Calculations on Ba2ZnF6 (I4/mmm) with r²SCAN yield a shear modulus of 30 GPa and an E of 79 GPa.